{"formula": "LaV3O9", "sg": "P21/m", "case": "at 600 K", "xc": "r²SCAN", "cubic forces at classical thermal displacements percent of harmonic": 20, "four phonon percent of heat carrying phonons scattering": 23, "tunnelling percent of conductivity": 43}
{"formula": "monoclinic ordered Hf0.5Ti0.5S3", "sg": "Pm, #6", "case": "T/K = 300", "xc": "r2SCAN+rVV10", "cubic forces at classical thermal displacements percent of harmonic": 16, "four phonon percent of heat carrying phonons scattering": 11, "tunnelling percent of conductivity": 2}